At the r²SCAN level, Sc₃OsC₄ in Immm, orthorhombic shows a bulk modulus of 203 GPa.